* zinc tin antimonide (space group R3m, rhombohedral): r2SCAN+rVV10 net magnetic moment 0.00 μB per formula unit
* Fe2Rb8O7 (space group P2_1/c, monoclinic): r2SCAN+U net magnetic moment 0.00 μB per formula unit